DFT results

AlSrF6 (R-3m) by r2SCAN meta-GGA -> spectral reflectance R(λ) at 450 nm 1 %, spectral reflectance R(λ) at 550 nm 4 %, spectral reflectance R(λ) at 633 nm 13 %, spectral reflectance R(λ) at 650 nm 12 %
Zn7RhLa2 (P-4m2) by r2SCAN meta-GGA -> electric field gradient Vzz at La -2.90 ×10²¹ V/m², (Vxx − Vyy)/Vzz at the La site 0.62, magnitude of e²qQ/h at the La site 14.4 MHz, max. NQR freq. (La) 2.96 MHz, electric field gradient Vzz at Rh 3.67 ×10²¹ V/m², (Vxx − Vyy)/Vzz at the Rh site 0.00
Au3Pd6Te (P21/m) by r2SCAN meta-GGA -> γ (most stable face and termination) 0.77 J/m², Φ (lowest-energy face, lowest-energy termination) 4.91 eV
Sn2SrAs2 (R-3m) by r2SCAN+rVV10 -> D_calc 5.73 g/cc, energy above the convex hull of competing phases -30 meV atom⁻¹, cohesion energy 3.65 eV atom⁻¹, DOS(EF) 0.02 per eV per atom
Mg3AsBr3 (Pm) by PET-OMAD-S+D3(BJ) (machine-learned potential) (remark: doubtful: it relaxed to a cell whose proportions differ from the given one's by over 8%) -> lowest q = 0 optical phonon frequency ν_opt (minus sign if imaginary) 34.12 cm-1
Bi4Te3Se3 (R3m) by r2SCAN+rVV10 -> volume per atom 32 Å³ per atom
Au2Ca2Ba (Cmc21) by r2SCAN meta-GGA -> volume per atom 32 Å³ per atom
GaTmSi (I41md) by anisotropic Eliashberg theory in r2SCAN -> anisotropic Migdal–Eliashberg critical temperature Tc calculated with r²SCAN 0.0 K